{"formula": "SrCa2O3", "sg": "#164", "case": "vacancy on the Ca sublattice", "xc": "r2SCAN with HSE06 band edges", "ZPL position for electron capture by a center of charge -1 [eV]": 3.56, "E_rel (e⁻ capture at q = -1) [eV]": 0.98, "avg. phonon energy (e⁻ capture at q = -1) [meV]": 48, "Huang–Rhys factor S (lower bound, electron capture, q = -1)": 20.4, "classical barrier for nonradiative electron capture in the -1 charge state [eV]": 1.70, "vertical emission energy for radiative electron capture by the -1 state [eV]": 2.58}
{"formula": "Cu2AlBSe4", "sg": "#82", "case": "interstitial H", "xc": "r2SCAN with HSE06 band edges", "ZPL position for electron capture by a center of charge +1 [eV]": 1.86, "E_rel (e⁻ capture at q = +1) [eV]": 1.66}